DFT results

CdNa2STe (P3m1) was studied in SOGGA, where its elastic stiffness coefficient c13 equals 17.57 GPa, its elastic stiffness coefficient c33 equals 34.04 GPa, its elastic stiffness coefficient c44 equals 16.12 GPa, its Poisson's ratio (Hill) equals 0.283, its longitudinal wave velocity of the polycrystalline aggregate equals 3.435 km/s and its S-wave velocity of the polycrystalline material equals 1.890 km/s.
Na2BeF4 (P21/c) (at 300 K) was studied in r²SCAN, where its κph ∥ a equals 1.5 W/m·K, its κ_lat (b axis) equals 1.2 W/m·K and its lattice thermal conductivity along the c axis equals 1.4 W/m·K.
bonshtedtite (Na3FeCO7P) was studied in r2SCAN+U and HSE06, where its maximum polar LO phonon wavenumber equals 1588 cm^-1.
the FeInAs2O8(1 1 0) surface (I-4m2) (outermost layer 2 O, subsurface InAs, from the bulk band edges) was studied in r2SCAN+U, where its surface electron affinity (EA) equals 5.58 eV.